Computed values

Crystal; Space group; System; Method; Result
Pb3Zr5O; No. 193; -; r²SCAN; "distance between the nearest zirconium and oxygen atoms 2.42 Å; shortest Zr–Zr bond length 2.91 Å; distance between the nearest zirconium and lead atoms 2.98 Å"
In0.3125Al0.6875As0.4375Sb0.5625/AlAs0.75Sb0.25 on InP(001); -; -; HSE06 + SOC; "valence-band edge of In0.3125Al0.6875As0.4375Sb0.5625 above that of AlAs0.75Sb0.25 0.483 eV; computed E_g(AlAs0.75Sb0.25) 1.50 eV"
Sc5Co5Ga; Cmcm; -; r²SCAN; "Ga-site V_zz 11.5 ×10²¹ V/m²; quadrupole asymmetry parameter for gallium 0.77; abs(C_Q) for Ga 47.5 MHz; highest ν_NQR(Ga) 26.0 MHz"
In2Rh4NiFe; No. 123; -; r²SCAN; "Fe 3d PDOS per atom integrated over occupied states 6.3; Ni 3d PDOS per atom integrated over occupied states 8.7; Rh 4d PDOS per atom integrated over occupied states 8.4"
SnS2; R-3m; S on Sn's site, site 3a at 0 0 0, in the growth that favours it most; r2SCAN+rVV10 with HSE06 band edges; formation energy at the VBM for charge state 0 1.85 eV
ScIr6Si4; P-6m2; -; r²SCAN; "modulus of rigidity (G) 108 GPa; tensile modulus 286 GPa; Poisson coefficient 0.32; calculated density 13.8 g/cm^3; K 265 GPa; elastic anisotropy (universal index) 0.03"
Ti6O; No. 163; -; r²SCAN; "one-dimensional r.m.s. amplitude of vibration of titanium atoms at 0 K 0.042 Å; one-dimensional r.m.s. amplitude of vibration of oxygen atoms at 0 K 0.051 Å"
barium monouranate (BaUO4); No. 57; (001) facet, outermost layer a half layer of BaO, subsurface O; r²SCAN; surface formation energy 0.96 J m⁻²